Task: estimate the DFT (LDA) result for spinel CdCr2S4 in Fd-3m.
Answer: magnetic moment per formula unit 6.00 μB

Q: What does DFT-PBE give for cubic ZrZn$_2$Al in #225?
A: The magnetic moment per formula unit is 0.00 μB.

Q: What does DFT-r2SCAN give for cubic Tm$_3$Ni$_6$Si$_2$ in #229 (remark: 4f moments left out)?
A: The magnetic moment per formula unit is 0.00 μB.

Task: estimate the M06-SX result for Ba3Fe2SnO9 in P-3m1.
Answer: magnetic moment per formula unit 8.00 μB

Task: estimate the DFT-PBEsol result for L12 TiCo3 in Pm-3m (remark: the magnetic order is undecided).
Answer: magnetic moment per formula unit 0.63 μB

Task: estimate the DFT-PBE result for orthorhombic Co$_2$PbSb in #38.
Answer: magnetic moment per formula unit 0.00 μB

Q: What does DFT-PBE give for tetragonal Ba$_3$AlSe$_4$F in #140?
A: The magnetic moment per formula unit is 0.00 μB.

Task: estimate the r²SCAN+D3(BJ) result for VSe2 in R3m (remark: other calculations of this phase find no net moment).
Answer: magnetic moment per formula unit 1.00 μB